Simulation summary

Cs4Rb2ZnCoO5 in Cm
functional: r2SCAN+U
volume of the conventional unit cell: 627.4 Å³
number of formula units Z: 2